Ba4As2ICl (P2/m)
functional: r²SCAN+rVV10 shifted to the HSE06 gap
static index of refraction (electronic only): 2.38
ion-clamped dielectric constant: 5.66
real refractive index (589 nm): 2.73
double refraction at long wavelengths: 0.021
birefringence value (Δn) at λ = 589 nm: 0.019
direct optical absorption onset E_onset at 1 μm⁻¹: 1.76 eV

ScSeS (110) (C2/m, #12), d_slab = 14.5 Å
functional: hybrid DFT (HSE06)
mean nearest-neighbor separation: 2.459 Å
height difference between the highest and lowest nuclei in the film: 13.40 Å
shortest interatomic distance d_min: 2.351 Å

Ca2CuAl4Ge2 (I4/mmm, #139)
functional: DFT (r2SCAN)
modulus of rigidity: 44 GPa
tensile modulus: 109 GPa

YbNiGa2 (Cmcm, #63)
functional: DFT (r2SCAN)
DOS at EF: 0.90 per eV per atom

Ga3Bi2 (R-3c, #167)
functional: r²SCAN+rVV10
λ_dip (reflectance): 690 nm
R_min at the reflectivity dip: 65 %

Mn6Fe3Co2Ni (Cc, #9)
functional: MEAM (force field)
isotropic aggregate VS: 2.499 km/s
Debye temperature from elastic wave velocities: 367.9 K

CuFe2F8·2H2O (C2/c, #15)
functional: r²SCAN+U
ρ_calc: 3.28 g/cm^3

Hf4WC2N3 (I4mm, #107)
functional: DFT (r2SCAN)
formation enthalpy: -1.4 eV per atom

MnRhZn6 (P-6m2, #187)
functional: r²SCAN with spin–orbit coupling
MAE density: -0.13 MJ/m³
E_MCA: -0.087 meV per magnetic atom
spin magnetisation: 0.38 T

Pb2O3 (01-18) (R-3, #148), Pb-terminated, with half a plane of O, half a plane of O, Pb, half a plane of O, Pb, half a plane of O, Pb, 2 O and Pb beneath, from the bulk band edges
functional: hybrid DFT (HSE06)
E_vac − E_CBM: 3.5 eV

Li4SrIn8 (I4/mmm, #139)
functional: DFT (r2SCAN)
ε″ (interband, 3 eV): 11
ε″ (interband, 5 eV): 2.6

In6AlSb7 (R3, #146)
functional: DFT-PBEsol
mean atomic volume: 34 Å^3/atom

α1-Cr2P2O7
functional: r²SCAN+U
average electron effective mass: 30.00 m_0

LaBiGa2O6 (Imm2, #44)
functional: DFT-PBEsol
remark: without LO-TO splitting
highest phonon wavenumber at q = 0 (without LO–TO splitting): 681 1/cm

C10H12CoN2O6S (C2/c, #15)
functional: r²SCAN+rVV10 shifted to the HSE06 gap
static index of refraction (electronic only): 1.71
ion-clamped dielectric constant: 2.94
real refractive index (589 nm): 1.75
double refraction at long wavelengths: 0.298
birefringence value (Δn) at λ = 589 nm: 0.335
Abbe's number: 27

CdSe (Fm-3m), Sb substituting for Se, 1 in 27
functional: mBEEF
remark: doubtful: it includes the strain energy of another functional's geometry
substitutional energy: 2.0 eV

Zr2NiPdCu2Al2 (P-4m2, #115)
functional: DFT (r2SCAN)
Vzz(Zr): -0.68 ×10²¹ V/m²
asymmetry parameter of the electric field gradient at Zr: 0.12
magnitude of CQ(Zr): 2.90 MHz
highest nuclear quadrupole resonance frequency of zirconium: 0.867 MHz
Vzz(Al): 0.11 ×10²¹ V/m²
asymmetry parameter of the electric field gradient at Al: 0.02

MgAu6Sn (P4/mmm)
functional: hybrid DFT (HSE06)
computed energy band gap: 0.0 eV

RbZn2Sb2 (P-3m1, #164)
functional: DFT (r2SCAN)
mean atomic volume: 30 Å^3/atom

Li3Sr2NbN4 (Pnnm, #58)
functional: DFT (r2SCAN)
E_above_hull: 0.0 meV atom⁻¹
cohesion energy: 4.43 eV per atom
ρ_calc: 4.22 g/cm^3

LaMo2Ge2C (P4/mmm, #123)
functional: HSE12s
softest optical mode frequency at q = 0 (negative if unstable): 126.6 1/cm

C6H8In2O4 (P-1, #2)
functional: DD-r²SCANH
computed lowest direct band-gap energy E_dir: 5.966 eV

HfW2O8 (P-3m1), electrons
functional: r²SCAN with spin–orbit coupling
Seebeck coefficient at 900 K and a carrier concentration of 1e+18 cm⁻³: -680 μV K⁻¹
Seebeck coefficient at 900 K and a carrier concentration of 1e+19 cm⁻³: -482 μV K⁻¹
Seebeck coefficient at 900 K and a carrier concentration of 1e+20 cm⁻³: -289 μV K⁻¹
Seebeck coefficient at 900 K and a carrier concentration of 1e+21 cm⁻³: -128 μV K⁻¹

MnV2TeO7 (P-1, #2)
functional: r²SCAN+U
1D u_rms(Mn) at 298 K: 0.086 Å
1D u_rms(V) at 298 K: 0.071 Å
1D u_rms(Te) at 298 K: 0.080 Å
1D u_rms(O) at 298 K: 0.095 Å